DFT results

Task: estimate the r2SCAN+U result for rhombohedral In2NiO6Pb (space group R3, No. 146).
Answer: average volume per atom 12.4 Å³/atom

Q: What does PET-MAD-S 1.6 (machine-learned potential) give for Rb2AcYTe4 (space group P2/m)?
A: The average volume per atom is 40.3 Å³/atom.